We ran r²SCAN+D3(BJ) on the (10-10) LuNaO2 surface in R-3m (slab thickness = 9.5 Å) and found that its calculated smallest direct gap is 0.719 eV.
When BiPd2Ca5 in I4/mcm is calculated with r2SCAN meta-GGA, the density of states at the Fermi energy including spin-orbit interaction is 0.53 per eV per atom.
When Co9LaSi4 in I4/mcm is calculated with r2SCAN meta-GGA, the ⟨V_Bader⟩(La) is 18.9 Å³, the ⟨V_Bader⟩(Co) is 11.6 Å³ and the ⟨V_Bader⟩(Si) is 12.5 Å³.
When glassy Hf0.76Al0.24O1.88 is calculated with r²SCAN with HSE06's shift (remark: a learned potential made the glass), the calculated Eg (Tauc) is 5.470 eV and the index of refraction (n) for 633 nm light is 2.007.